We ran HSE06+SOC on MgGeSe₂ (#164) and found that its Seebeck coefficient S of the undoped material at 900 K is -340 μV K⁻¹.
We ran r²SCAN+SOC on Ag₆Te₂Se (#12) (remark: The undoped crystal's own electrons and holes change the coefficient by 10 μV/K or more up to 10¹⁹ per cm³ at 300 K, up to 10²⁰ at 600 K and up to 10²⁰ at 900 K, and the second set's often at heavier doping and lower temperature too. Those values, of which some even have their sign reversed, hang on the gap, and on giving electrons and holes the same relaxation time. r2SCAN usually makes a gap too narrow. HSE06 gives these bands a gap of 0.07 eV) and found that its undoped Seebeck coefficient along the best-conducting direction at 300 K is -63 μV K⁻¹, its undoped Seebeck coefficient along the best-conducting direction at 600 K is -43 μV K⁻¹, its undoped Seebeck coefficient along the best-conducting direction at 900 K is -29 μV K⁻¹, its intrinsic S at T = 300 K along the principal axis with the second-largest σ is -119 μV K⁻¹, its intrinsic S at T = 600 K along the principal axis with the second-largest σ is -81 μV K⁻¹ and its intrinsic S at T = 900 K along the principal axis with the second-largest σ is -68 μV K⁻¹.
When Cu₂ZnSiTe₂Se₂ (#5) is calculated with r²SCAN+SOC (remark: The undoped crystal's own electrons and holes change the coefficient by 10 μV/K or more up to 10¹⁸ per cm³ at 600 K and up to 10¹⁹ at 900 K, and the second set's often at heavier doping and lower temperature too. Those values, of which some even have their sign reversed, hang on the gap, and on giving electrons and holes the same relaxation time. r2SCAN usually makes a gap too narrow. HSE06 gives these bands a gap of 1.24 eV), the undoped Seebeck coefficient along the best-conducting direction at 600 K is -359 μV K⁻¹, the undoped Seebeck coefficient along the best-conducting direction at 900 K is -243 μV K⁻¹, the intrinsic S at T = 600 K along the principal axis with the second-largest σ is -357 μV K⁻¹, the intrinsic S at T = 900 K along the principal axis with the second-largest σ is -254 μV K⁻¹, the undoped Seebeck coefficient along the third-best conducting direction at 600 K is -344 μV K⁻¹ and the undoped Seebeck coefficient along the third-best conducting direction at 900 K is -208 μV K⁻¹.
We ran HSE06+SOC on 2H-molybdenum(IV) telluride and found that its intrinsic Seebeck coefficient along the a axis at 600 K is -182 μV K⁻¹, its intrinsic Seebeck coefficient along the a axis at 900 K is -124 μV K⁻¹, its Sc (undoped, 600 K) is -789 μV K⁻¹ and its Sc (undoped, 900 K) is -580 μV K⁻¹.